* Ca2Zn2In [Cmmm]: r2SCAN meta-GGA energy above the hull (EAH) 28 meV/atom, E_coh 2.30 eV/atom, DOS(E_F) 0.46 per eV per atom, γ_band 5.45 mJ/(mol K²), crystallographic density D_x 4.50 g cm⁻³
* YSc2S3 [Immm]: r2SCAN meta-GGA energy above the hull (EAH) 31 meV/atom, E_coh 5.65 eV/atom, DOS(E_F) 0.49 per eV per atom, γ_band 6.96 mJ/(mol K²), crystallographic density D_x 4.03 g cm⁻³
* BaSrAg [I4mm]: r2SCAN meta-GGA energy above the hull (EAH) 32 meV/atom, E_coh 2.40 eV/atom, DOS(E_F) 0.81 per eV per atom, γ_band 5.76 mJ/(mol K²), crystallographic density D_x 4.52 g cm⁻³
* Zr2Mo3Si4 [P21/c]: r2SCAN meta-GGA energy above the hull (EAH) 9 meV/atom, E_coh 5.94 eV/atom, DOS(E_F) 0.60 per eV per atom, γ_band 12.78 mJ/(mol K²), crystallographic density D_x 6.88 g cm⁻³
* HfTaCo2H6 [Amm2]: r2SCAN meta-GGA energy above the hull (EAH) 14 meV/atom, E_coh 4.01 eV/atom, DOS(E_F) 0.23 per eV per atom, γ_band 5.5 mJ/(mol K²), crystallographic density D_x 10.96 g cm⁻³, formation enthalpy with spin-orbit coupling -0.234 eV/atom
* La4BiAs3 [Pmmm]: r²SCAN+rVV10 energy above the hull (EAH) 37 meV/atom, E_coh 5.25 eV/atom, DOS(E_F) 0.04 per eV per atom, γ_band 0.88 mJ/(mol K²), crystallographic density D_x 6.59 g cm⁻³, formation enthalpy with spin-orbit coupling -1.668 eV/atom
* Zr3TaRu4 [R-3m]: r2SCAN meta-GGA energy above the hull (EAH) 20 meV/atom, E_coh 6.90 eV/atom, DOS(E_F) 0.47 per eV per atom, γ_band 8.88 mJ/(mol K²), crystallographic density D_x 10.58 g cm⁻³, formation enthalpy with spin-orbit coupling -0.629 eV/atom
* Sr3Pd6Sb5 [Pmmn]: r2SCAN meta-GGA energy above the hull (EAH) 10 meV/atom, E_coh 3.88 eV/atom, DOS(E_F) 0.40 per eV per atom, γ_band 13.3 mJ/(mol K²), crystallographic density D_x 7.75 g cm⁻³, formation enthalpy with spin-orbit coupling -0.827 eV/atom
* Zr2CuZn3 [Pmm2]: r2SCAN meta-GGA energy above the hull (EAH) 49 meV/atom, E_coh 3.57 eV/atom, DOS(E_F) 0.71 per eV per atom, γ_band 10.02 mJ/(mol K²), crystallographic density D_x 7.36 g cm⁻³
* Ti3Pt5 [Ibam]: r2SCAN meta-GGA energy above the hull (EAH) 0.0 meV/atom, E_coh 6.33 eV/atom, DOS(E_F) 0.57 per eV per atom, γ_band 10.72 mJ/(mol K²), crystallographic density D_x 15.1 g cm⁻³, formation enthalpy with spin-orbit coupling -1.005 eV/atom
* ZrVSe4 [C2/m]: r²SCAN+rVV10 energy above the hull (EAH) 78 meV/atom, E_coh 4.77 eV/atom, DOS(E_F) 0.26 per eV per atom, γ_band 3.72 mJ/(mol K²), crystallographic density D_x 5.49 g cm⁻³
* Y3IrAl3Ge2 [P-62m]: r2SCAN meta-GGA energy above the hull (EAH) 0.0 meV/atom, E_coh 5.21 eV/atom, DOS(E_F) 0.24 per eV per atom, γ_band 5.04 mJ/(mol K²), crystallographic density D_x 6.42 g cm⁻³, formation enthalpy with spin-orbit coupling -0.982 eV/atom